Simulation summary

Hf2IrSi2 (space group P4/mbm) / rMS-RPBEl / unit cell volume (10 atoms): 161.1 Å³
W3ZrSi5 (space group Cm) / DFT (PBEsol) / unit cell volume: 266.6 Å³ / number of atoms in the cell: 18
Mn2FeSbO6 (space group R3) / r2SCAN+U / unit cell volume (hexagonal axes): 340.5 Å³ / number of atoms in the cell: 30
Mg2BeCd2HgTe6 (space group Pm) / r2SCAN meta-GGA / unit cell volume (12 atoms): 389.2 Å³
Cs2PbCd2S4 (space group C2/m) / r2SCAN+rVV10 / unit cell volume (18 atoms): 531.7 Å³
TiN (space group P63/mmc) / DFT (PBE) / unit cell volume (Z = 2): 38.42 Å³
AuCuSeS3 (space group P21/m) / PET-MAD-S 1.6 (machine-learned potential) / unit cell volume: 250.9 Å³ / number of formula units Z: 2 / volume per atom: 20.91 Å³
Ge5SnN8 (space group Pm) / PET-OMAD-S (machine-learned potential) / unit cell volume (14 atoms): 181.8 Å³
La2Pd4ZnSi3 (space group P-4m2) / r2SCAN meta-GGA / unit cell volume: 185.5 Å³ / number of atoms in the cell: 10 / volume per atom: 18.55 Å³
CoAg (space group Fdd2) / DFT (PBE) / unit cell volume (Z = 16): 463.0 Å³ / volume per atom: 14.47 Å³
3R-MoS2 / PET-OMat-S+D3(BJ) (machine-learned potential) / unit cell volume (hexagonal axes, Z = 3): 157.1 Å³
PbHg2Zr4N3 (space group P-3m1) / r2SCAN meta-GGA / unit cell volume (10 atoms): 168.4 Å³
AlSiO3 (space group P-31m) / MS-PBEl / unit cell volume (10 atoms): 109.5 Å³
FeNiPt (space group C2) / r2SCAN meta-GGA / unit cell volume: 153.7 Å³ / number of atoms in the cell: 12
ZrAgSn (space group I4/mmm) / r2SCAN meta-GGA / unit cell volume: 253.9 Å³ / number of formula units Z: 4
ScHfPt4In2 (space group P-6m2) / r2SCAN meta-GGA / unit cell volume (Z = 1): 148.7 Å³
ZnGa2HfN4 (space group I-42m) / DFT (PBEsol) / unit cell volume (16 atoms): 196.6 Å³
La2InTe (space group Cmcm) / HSE06 hybrid DFT / unit cell volume (16 atoms): 536.1 Å³
ZnGeAs2 (space group R3m) / DFT (PBE) / unit cell volume (hexagonal axes): 288.3 Å³ / number of atoms in the cell: 12
TaNbP2 (space group Pc) / r2SCAN meta-GGA / unit cell volume: 126.7 Å³ / number of atoms in the cell: 8 / volume per atom: 15.84 Å³
Sr3Zn4 (space group Cmcm) / r2SCAN meta-GGA / unit cell volume: 764.4 Å³ / number of atoms in the cell: 28
Ba2CdCu (space group R3m) / MACE-MPA-0 (machine-learned potential) / unit cell volume (hexagonal axes): 508.7 Å³ / number of formula units Z: 3
Co2Au3In2Bi (space group Pmm2) / DFT (PBEsol) / unit cell volume (Z = 1): 148.3 Å³
CaAuLiGe2 (space group I-4m2) / r2SCAN meta-GGA / unit cell volume: 193.0 Å³ / number of formula units Z: 2
Y5Pt3 (space group P63/mcm) / r2SCAN meta-GGA / unit cell volume: 382.6 Å³ / number of formula units Z: 2
Pb2SSe (space group P4/mmm) / PET-OMAD-S (machine-learned potential) / unit cell volume: 108.4 Å³ / number of formula units Z: 1 / volume per atom: 27.11 Å³
NdTe2 (space group P4/nmm) / optB88-vdW / unit cell volume (Z = 2): 187.4 Å³
PbB2SiO6 (space group R-3) / DFT (PBEsol) / unit cell volume (hexagonal axes, 30 atoms): 311.1 Å³ / volume per atom: 10.37 Å³
Sr8Te5Se (space group C2/m) / PET-OMAD-S (machine-learned potential) / unit cell volume: 1087 Å³ / number of formula units Z: 2
Pd5HgSe (space group P4/mmm) / PET-MAD-S 1.6 (machine-learned potential) / unit cell volume: 116.0 Å³ / number of formula units Z: 1
PtNi5 (space group P-6m2) / DFT (PBEsol) / unit cell volume (6 atoms): 68.94 Å³
rhombohedral BaTiO3 (space group R3m) / AM05 / unit cell volume (hexagonal axes, Z = 3): 193.6 Å³